Calculated properties

According to r²SCAN+U, Na2Mn3SiO6 (P-31m) has an elastic shear modulus of 59 GPa and a Young's modulus of elasticity of 152 GPa.